| Compound | Space group | Method | Result |
|---|---|---|---|
| GaMo₄Se₄S₄ | F-43m, cubic | r2SCAN | magnitude of e²qQ/h at the S site 8.11 MHz; maximum sulfur nuclear quadrupole resonance (NQR) frequency 4.09 MHz |
| HfNbRu₂ | Pmma, orthorhombic | r2SCAN | magnitude of e²qQ/h at the Nb site 3.36 MHz; maximum niobium nuclear quadrupole resonance (NQR) frequency 0.519 MHz |